First-principles data

Crystal  Space group  Functional  Result
IrPtBeB$_{2}$ (iridium platinum beryllium boride)  P4/nmm, tetragonal  r2SCAN  conventional cell volume (Z = 2) 103.3 Å³; volume per atom 10.33 Å³
AgMn(SeO4)2  C2/m  r2SCAN  unit-cell volume (24 atoms) 322.3 Å³
Sn$_{3}$WSe$_{8}$ (tin tungsten selenide)  R$\bar{3}$m, rhombohedral  r2SCAN+rVV10  unit cell volume (hexagonal axes) 934.6 Å³; number of formula units Z 3; volume per atom 25.96 Å³
TiNb$_{2}$ intermetallic  Fd$\bar{3}$m, cubic  r2SCAN  volume of the conventional unit cell 449.5 Å³; number of atoms in the cell 24
V$_{3}$NbRu$_{2}$ intermetallic  P4/mmm, tetragonal  r2SCAN+SOC  cell volume (6 atoms) 84.39 Å³; volume per atom 14.07 Å³
SnHg3S4  P4/mmm  rev-vdW-DF2  volume of the unit cell 174.5 Å³; number of formula units Z 1; volume per atom 21.81 Å³
Hf$_{2}$NbS$_{5}$Te  P3m1, trigonal  rVV10  conventional cell volume (9 atoms) 206.8 Å³
sulvanite Cu3NbSe4  P-43m  PBE+D3  volume of the unit cell 173.4 Å³; number of atoms in the cell 8; volume per atom 21.67 Å³
USiS  P4/nmm, tetragonal  PBEsol  unit-cell volume (6 atoms) 107.9 Å³
Nd$_{2}$NiPtO$_{6}$ (neodymium nickel platinum oxide)  P2$_{1}$/c, monoclinic  r2SCAN+U  cell volume V (Z = 2) 243.4 Å³
Li$_{4}$ZrS$_{4}$ (lithium zirconium sulfide)  I$\bar{4}$2m, tetragonal  PET-OMAD-S (machine-learned potential)  unit cell volume (18 atoms) 385.2 Å³
RbAgFeBr$_{5}$ (rubidium silver iron bromide)  C2/c, monoclinic  r2SCAN+U+rVV10  cell volume 1049 Å³; number of formula units Z 4; volume per atom 32.77 Å³